We ran r²SCAN+rVV10 on Y2Re2I (P63/mmc) and found that its net magnetic moment is 0.00 μB/formula unit.

We ran PBE+U on CoLi₃Ni₄O₈ (No. 12) and found that its net magnetic moment is 6.00 μB/formula unit.

When rock-salt potassium iodide is calculated with DFT-r2SCAN, the net magnetic moment is 0.00 μB/formula unit.

When Ag2ScInS4 (R-3m) is calculated with DFT-r2SCAN, the net magnetic moment is 0.00 μB/formula unit.

When AlVO3 (R32) is calculated with DFT-HSE06, the net magnetic moment is 0.00 μB/formula unit.

When Ag2ICl4 (C2/m) is calculated with r²SCAN+D4, the net magnetic moment is 0.00 μB/formula unit.

When BrCa₂NbO₄ (No. 57) is calculated with DFT-r2SCAN, the net magnetic moment is 0.00 μB/formula unit.

When F₅LiSi (No. 2) is calculated with r²SCAN+rVV10, the net magnetic moment is 0.00 μB/formula unit.

We ran DFT-r2SCAN on CuGeMn (No. 62) and found that its net magnetic moment is 0.00 μB/formula unit.

When Br₆CeK₂Tl (No. 14) is calculated with r²SCAN+U, the net magnetic moment is 1.0 μB/formula unit.

When P₂S₈SiZn (No. 111) is calculated with optB86b-vdW, the net magnetic moment is 0.00 μB/formula unit.

We ran DFT-r2SCAN on Mn3Al2Sn (P-3m1) (remark: another spin order may be lower) and found that its net magnetic moment is 9.68 μB/formula unit.

When sodium tetraborate (No. 5) is calculated with DFT-r2SCAN, the net magnetic moment is 0.00 μB/formula unit.

When CoCu₂Ni (No. 156) is calculated with DFT-r2SCAN (remark: another spin order may be lower), the net magnetic moment is 2.48 μB/formula unit.

When CoPPt (No. 129) is calculated with DFT-r2SCAN, the net magnetic moment is 0.00 μB/formula unit.

When potassium hydride (No. 194) is calculated with r²SCAN+rVV10, the net magnetic moment is 0.00 μB/formula unit.